Simulation summary

We ran DFT (r2SCAN) on TaV6Ru5 (Immm, #71) and found that its abs(m_spin) on Ru (SOC) is 0.14 μ_B and its net spin moment with SOC is 2.14 μB per formula unit.

We ran DFT (r2SCAN) on Mg2Al3Si2 (C2/m, #12) and found that its reflectivity for light of wavelength 450 nm is 71 %, its reflectivity for light of wavelength 550 nm is 69 %, its reflectivity for light of wavelength 633 nm is 72 % and its reflectivity for light of wavelength 650 nm is 72 %.

When the (112) facet of orthorhombic yttrium nickelate is calculated with DFT (r2SCAN), the E_surf is 1.50 J/m².

We ran DFT (r2SCAN) on WIr2Zn (P4/mmm, #123) and found that its average net Bader charge per W atom is 1.09 e, its average net Bader charge per Ir atom is -0.80 e and its average net Bader charge per Zn atom is 0.51 e.

When a film of Pm-3m ScAl3(100) on F-43m ScPtSb(100) is calculated with r2SCAN+rVV10 (remark: this method failed a lab check: work of separation), the work of separation is 2.42 J/m².

When Sc2Zr5In (Amm2, #38) is calculated with DFT (r2SCAN), the ε1 at 633 nm is -3.2 and the ε″(633 nm) is 20.

When SrTaNO2 (Ima2, #46) is calculated with DFT (PBEsol), the lowest zone-center optical phonon frequency (negative if imaginary) is -95.10 cm-1.

When BaPb2S3 (Immm) is calculated with BLYP (remark: doubtful), the directionally averaged hole effective mass (harmonic mean) is 0.341 m0.